Ca₂Ba₂SbAsO [I4mm, no. 107] by r2SCAN+rVV10 -> average partial charge on barium by Bader partitioning 1.30 e, average partial charge on calcium by Bader partitioning 1.43 e, average partial charge on antimony by Bader partitioning -1.94 e, average partial charge on arsenic by Bader partitioning -1.99 e, average partial charge on oxygen by Bader partitioning -1.53 e
MnRh14Zn [Amm2] by r2SCAN -> average partial charge on manganese by Bader partitioning 0.87 e, average partial charge on rhodium by Bader partitioning -0.09 e, average partial charge on zinc by Bader partitioning 0.45 e
AlZn₂La₃ [P3̄m1, no. 164] by r2SCAN -> average partial charge on lanthanum by Bader partitioning 1.10 e, average partial charge on zinc by Bader partitioning -1.01 e, average partial charge on aluminum by Bader partitioning -1.28 e
In5S4 [Pa-3] by r2SCAN+rVV10 -> average partial charge on indium by Bader partitioning 0.74 e, average partial charge on sulfur by Bader partitioning -0.93 e
Cu₂CaSi₈O₂₀ [P4̄2₁c, no. 114] by r2SCAN -> average partial charge on calcium by Bader partitioning 1.67 e, average partial charge on copper by Bader partitioning 1.40 e, average partial charge on silicon by Bader partitioning 3.35 e, average partial charge on oxygen by Bader partitioning -1.56 e
PuK₂RbBr₆ [P2₁/c, no. 14] by r2SCAN+U -> average partial charge on rubidium by Bader partitioning 0.85 e, average partial charge on potassium by Bader partitioning 0.87 e, average partial charge on plutonium by Bader partitioning 1.96 e, average partial charge on bromine by Bader partitioning -0.76 e
Fe₁₂La [I4/mmm, no. 139] by r2SCAN -> average partial charge on lanthanum by Bader partitioning 1.38 e, average partial charge on iron by Bader partitioning -0.12 e
PdMnAs₂ [Pmn2₁, no. 31] by r2SCAN -> average partial charge on manganese by Bader partitioning 0.92 e, average partial charge on palladium by Bader partitioning -0.13 e, average partial charge on arsenic by Bader partitioning -0.39 e
CuTiSi [Pnma, no. 62] by r2SCAN -> average partial charge on titanium by Bader partitioning 1.36 e, average partial charge on copper by Bader partitioning -0.53 e, average partial charge on silicon by Bader partitioning -0.83 e
RuCa₃O₆ [R3̄, no. 148] by r2SCAN -> average partial charge on calcium by Bader partitioning 1.59 e, average partial charge on ruthenium by Bader partitioning 2.27 e, average partial charge on oxygen by Bader partitioning -1.17 e
Pt₉La₂Ca [R3̄m, no. 166] by r2SCAN -> average partial charge on calcium by Bader partitioning 1.48 e, average partial charge on lanthanum by Bader partitioning 1.62 e, average partial charge on platinum by Bader partitioning -0.52 e
Ir₃InTe₅ [P2/m, no. 10] by r2SCAN -> average partial charge on indium by Bader partitioning 0.70 e, average partial charge on iridium by Bader partitioning -0.55 e, average partial charge on tellurium by Bader partitioning 0.19 e
C11H13N5 [P-1] by r2SCAN+rVV10 -> average partial charge on carbon by Bader partitioning 0.52 e, average partial charge on nitrogen by Bader partitioning -1.39 e
Mn₄P₃O₁₂ [Cc, no. 9] by r2SCAN+U -> average partial charge on manganese by Bader partitioning 1.69 e, average partial charge on phosphorus by Bader partitioning 3.87 e, average partial charge on oxygen by Bader partitioning -1.53 e
Ta2MnRu3 [P4/mmm] by r2SCAN -> average partial charge on tantalum by Bader partitioning 1.32 e, average partial charge on manganese by Bader partitioning 0.66 e, average partial charge on ruthenium by Bader partitioning -1.10 e
Cr₄Tb₃LaO₁₂ [Pm, no. 6] by r2SCAN+U -> average partial charge on lanthanum by Bader partitioning 2.13 e, average partial charge on terbium by Bader partitioning 2.20 e, average partial charge on chromium by Bader partitioning 1.85 e, average partial charge on oxygen by Bader partitioning -1.34 e
KCsHI₃ [Cmcm, no. 63] by r2SCAN+rVV10 -> average partial charge on cesium by Bader partitioning 0.83 e, average partial charge on potassium by Bader partitioning 0.83 e, average partial charge on hydrogen by Bader partitioning 0.10 e, average partial charge on iodine by Bader partitioning -0.58 e
Rb₂AsH [Cmcm, no. 63] by r2SCAN+rVV10 -> average partial charge on rubidium by Bader partitioning 0.74 e, average partial charge on arsenic by Bader partitioning -1.09 e, average partial charge on hydrogen by Bader partitioning -0.40 e
Zr₂CP [R3̄m, no. 166] by r2SCAN -> average partial charge on zirconium by Bader partitioning 1.87 e, average partial charge on carbon by Bader partitioning -2.11 e, average partial charge on phosphorus by Bader partitioning -1.63 e
In₂RuY₃ [Cmmm, no. 65] by r2SCAN -> average partial charge on yttrium by Bader partitioning 1.50 e, average partial charge on ruthenium by Bader partitioning -2.03 e, average partial charge on indium by Bader partitioning -1.23 e
Cr₂GaCsO₈ [C2/m, no. 12] by r2SCAN -> average partial charge on cesium by Bader partitioning 0.93 e, average partial charge on gallium by Bader partitioning 2.10 e, average partial charge on chromium by Bader partitioning 2.22 e, average partial charge on oxygen by Bader partitioning -0.93 e
IrY₆S₄ [Cmcm, no. 63] by r2SCAN -> average partial charge on yttrium by Bader partitioning 1.63 e, average partial charge on iridium by Bader partitioning -3.13 e, average partial charge on sulfur by Bader partitioning -1.67 e
Na3Sr(O2)4 [Fmmm] by r2SCAN -> average partial charge on sodium by Bader partitioning 0.90 e, average partial charge on strontium by Bader partitioning 1.63 e, average partial charge on oxygen by Bader partitioning -0.54 e
NbP2S8 [P-4n2] by r2SCAN -> average partial charge on niobium by Bader partitioning 1.74 e, average partial charge on phosphorus by Bader partitioning 1.61 e, average partial charge on sulfur by Bader partitioning -0.62 e